| Crystal | Functional | Unit-cell volume [Å³] | Number of formula units Z |
|---|---|---|---|
| D022 tantalum trialuminide | TPSS | 125.6 | 2 |